Pd2In in P63/mmc, no. 194 | LDA | volume of the conventional unit cell: 95.36 Å³ | number of atoms in the cell: 6
Ba3SrCd4Sb4Br4 in Pm, no. 6 | PBEsol | cell volume V: 528.2 Å³ | number of formula units Z: 1
Mn4Fe8CoNi in C2 | PBEsol (remark: doubtful) | volume of the conventional unit cell (28 atoms): 287.9 Å³
MnFe2Co8Ni in Cmm2, no. 35 | MEAM (force field) | unit cell volume (Z = 2): 270.7 Å³
Ba3Ga3SbSi2O14 in P321, no. 150 | HSE06 | unit cell volume (Z = 1): 325.9 Å³
ScTe (scandium monotelluride) in P-6m2, no. 187 | MACE-MPA-0 (machine-learned potential) | conventional cell volume: 50.62 Å³ | number of atoms in the cell: 2 | volume per atom: 25.31 Å³
BaPt3Ge2 in P6/mmm, no. 191 | PET-OMat-S (machine-learned potential) (remark: doubtful: it relaxed to a cell whose proportions differ from the given one's by over 8%) | volume of the unit cell: 120.2 Å³ | number of atoms in the cell: 6
YPt9Ga2 in P4/mmm, no. 123 | r2SCAN | unit cell volume (12 atoms): 188.4 Å³ | volume per atom: 15.70 Å³
LiW3O5N in Cmc21, no. 36 | r²SCAN+U | unit cell volume (40 atoms): 454.4 Å³ | volume per atom: 11.36 Å³
Ca2Pd4Sn3Sb in P-4m2, no. 115 | r2SCAN | volume of the conventional unit cell: 225.3 Å³ | number of formula units Z: 1
Cs4InNbBr12 in R-3m | optB88-vdW | volume of the conventional unit cell (hexagonal axes): 1910 Å³ | number of formula units Z: 3 | volume per atom: 35.38 Å³
BaSrZrTaO6 in P4/nmm, no. 129 | PET-OMat-S (machine-learned potential) | unit-cell volume (20 atoms): 286.4 Å³
FeSN in Pmn21, no. 31 | HSE03 | cell volume V (Z = 2): 62.43 Å³
WB4 (tungsten tetraboride) in P63/mmc, no. 194 | r2SCAN | unit-cell volume (10 atoms): 82.58 Å³ | volume per atom: 8.258 Å³
Al2Ge3O9 in Cm, no. 8 | HSE06 | cell volume V (28 atoms): 284.5 Å³
ZrSiC2 in P63mc, no. 186 | r2SCAN | unit-cell volume (Z = 2): 106.4 Å³ | volume per atom: 13.30 Å³